## YCoO3 (Pnma)
r²SCAN results
energy of formation: -2.61 eV/atom

## AgAl5 (Pmmm)
HSE06 results
energy of formation: 0.00 eV/atom

## orthorhombic NiTe2 (Pnnm)
r2SCAN+rVV10 results
energy of formation: -0.18 eV/atom
measured: NiTe2 (P-3m1): formation enthalpy -21 kcal/mol (298 K)

## AlB2-type ScZn2
RPA@r2SCAN results
remark: doubtful: it includes the strain energy of another functional's geometry
energy of formation: -0.35 eV/atom

## tetragonal TiTa2Mo5 (I4/mmm)
PET-MAD-S 1.6 (machine-learned potential) results
energy of formation: -0.15 eV/atom

## monoclinic MgCoP2O7 (P2_1/c)
r2SCAN+U results
energy of formation: -2.50 eV/atom

## trigonal Ta3RuVN5 (P3m1)
r2SCAN+SOC results
energy of formation: -0.82 eV/atom

## orthorhombic PTe (Cmcm)
rev-vdW-DF2 results
remark: doubtful: two programs disagree under rev-vdW-DF2
energy of formation: 0.36 eV/atom

## tetragonal LaCo4Ge2 (P4_2/mnm)
r²SCAN results
energy of formation: -0.20 eV/atom

## CaIrGaSi (R3m)
PBEsol results
energy of formation: -0.64 eV/atom

## trigonal Ta4V5 (P-3m1)
r²SCAN results
energy of formation: 0.04 eV/atom

## In2Al5Sb7 (R3m)
PBEsol results
energy of formation: -0.09 eV/atom